Calculated properties

Within r2SCAN, Ca₃CuNi₃ in Cmcm, No. 63 is found to have a number of 3d electrons per nickel atom in filled states of 9.1, a Ni 3d-band center vs. EF (occupied states) of -1.50 eV, a number of 3d electrons per copper atom in filled states of 9.8 and a Cu 3d-band center vs. EF (occupied states) of -2.92 eV. Within r2SCAN, CaGa₄O₈Pb in Imm2, No. 44 is found to have a number of 4p electrons per gallium atom in filled states of 0.8, a barycentre of the filled part of the Ga 4p band referenced to the valence band edge Ev of -3.09 eV, a number of 2p electrons per oxygen atom in filled states of 5.0 and a barycentre of the filled part of the O 2p band referenced to the valence band edge Ev of -1.87 eV. CNbTaTe₂ in P3m1, No. 156 was studied in r²SCAN+rVV10, where its number of 5d electrons per tantalum atom in filled states equals 3.9, its Ta 5d-band center vs. EF (occupied states) equals -3.66 eV, its number of 4d electrons per niobium atom in filled states equals 4.2, its Nb 4d-band center vs. EF (occupied states) equals -3.39 eV, its number of 2p electrons per carbon atom in filled states equals 3.3 and its C 2p-band center vs. EF (occupied states) equals -4.60 eV. Within r2SCAN, AlBaGe₃ in Fmm2, No. 42 is found to have a number of 5p electrons per barium atom in filled states of 5.9, a Ba 5p-band center vs. EF (occupied states) of -14.04 eV, a number of 3p electrons per aluminum atom in filled states of 2.2, an Al 3p-band center vs. EF (occupied states) of -4.25 eV, a number of 4s electrons per germanium atom in filled states of 1.5 and a Ge 4s-band center vs. EF (occupied states) of -8.39 eV. Within r2SCAN, Ta3WMn8 in P1 is found to have a number of 5d electrons per tantalum atom in filled states of 4.1, a Ta 5d-band center vs. EF (occupied states) of -2.28 eV, a number of 5d electrons per tungsten atom in filled states of 5.1, a W 5d-band center vs. EF (occupied states) of -2.27 eV, a number of 3d electrons per manganese atom in filled states of 5.7 and a Mn 3d-band center vs. EF (occupied states) of -2.72 eV. Mg₃PtSr in P2₁/m, No. 11 was studied in r2SCAN, where its number of 5d electrons per platinum atom in filled states equals 9.5 and its Pt 5d-band center vs. EF (occupied states) equals -3.13 eV. Cu₃N₃Ti₄Y₂ in C2/c, No. 15 was studied in r2SCAN, where its number of 4d electrons per yttrium atom in filled states equals 2.1, its Y 4d-band center vs. EF (occupied states) equals -2.53 eV, its number of 3d electrons per titanium atom in filled states equals 2.7, its Ti 3d-band center vs. EF (occupied states) equals -2.39 eV, its number of 3d electrons per copper atom in filled states equals 9.7 and its Cu 3d-band center vs. EF (occupied states) equals -3.12 eV. YZn₄ in Cmcm, No. 63 was studied in r2SCAN, where its number of 4d electrons per yttrium atom in filled states equals 2.7, its Y 4d-band center vs. EF (occupied states) equals -1.89 eV, its number of 3d electrons per zinc atom in filled states equals 10 and its Zn 3d-band center vs. EF (occupied states) equals -7.43 eV.